Simulation summary

| crystal | space group | theory | result |
|---|---|---|---|
| AsB₄N₃ | P-43m, cubic | HSE06 | unit-cell volume (Z = 1) 61.00 Å³ |
| K₃La₄Na₃O₉ | R3m, rhombohedral | LDA | unit-cell volume (hexagonal axes) 924.5 Å³; number of formula units Z 3 |
| Co₂Mo₂Nb₃ | R-3m, rhombohedral | r²SCAN | unit-cell volume (hexagonal axes) 322.1 Å³; number of formula units Z 3 |
| LaO₄ScSr | I4mm, tetragonal | MACE-MPA-0 (machine-learned potential) | unit-cell volume 207.6 Å³; number of formula units Z 2 |
| BeO | P4₂/mnm, tetragonal | PET-OMat-S (machine-learned potential) | unit-cell volume (8 atoms) 58.66 Å³ |
| D03 Fe3Ga | Fm-3m | SevenNet-0 (machine-learned potential) | unit-cell volume 191.9 Å³; number of atoms in the cell 16 |
| La₂SbSn | Cmcm, orthorhombic | r²SCAN | unit-cell volume 544.3 Å³; number of atoms in the cell 16 |
| CoFeSi₂ | P2₁, monoclinic | r²SCAN | unit-cell volume (8 atoms) 85.60 Å³ |
| Al₂C₃Ti₂ | C2/m, monoclinic | PBEsol | unit-cell volume 156.3 Å³; number of formula units Z 2; volume per atom 11.16 Å³ |
| Au₂Rb₂SeTe | Amm2, orthorhombic | r2SCAN+D3(BJ)-ATM+SOC | unit-cell volume (12 atoms) 415.0 Å³ |
| C₄Nb₃Sc | Pm-3m, cubic | r²SCAN | unit-cell volume 91.20 Å³; number of formula units Z 1 |
| Mg2GeO4 | Fddd | r²SCAN | unit-cell volume 622.2 Å³; number of atoms in the cell 56 |